DFT results

r²SCAN predicts that SrMn2N2 (space group I4/mmm) has a net moment per formula unit of 0.00 μB. r²SCAN gives La3ZnSn3 (space group C2/m) a net magnetic moment per formula unit of 0.51 μB. HSE06 predicts that Ce3Te4 (space group I-43d) has a total spin moment of 4.00 μB/formula unit. r²SCAN predicts that Co3RuB5 (space group Cm) (remark: the magnetic order is undecided) has a magnetic moment of 1.78 μB per formula unit.